DFT results

GGA-PBE predicts that hexagonal ordered Sc0.5Al0.5N in P-6m2 has a hole conductivity effective mass (directional harmonic mean) of 0.379 mₑ.